We ran Eliashberg theory (on r2SCAN's linear response, with PBEsol's spin-orbit correction) on Bi₂La₃Se (P3̄m1) and found that its linear specific heat coefficient γel (r2SCAN, incl. any SOC correction) is 7.15 mJ/(mol K²), its anisotropic Migdal–Eliashberg critical temperature Tc (r²SCAN, SOC-corrected where applicable) is 0.0 K, its electron-phonon coupling parameter λel-ph is 0.29, its r2SCAN superconducting transition temperature from isotropic Eliashberg theory including any spin-orbit correction is 0.0 K, its λ × mean-squared phonon energy from r2SCAN (SOC correction included, if any) is 43 meV² and its ω_log is 11.2 meV.
When the (110) surface of δ′-Al₃Li (terminated by a half layer of LiAl, with 2 Al beneath) is calculated with r2SCAN meta-GGA, the surface energy γ is 0.94 J m⁻².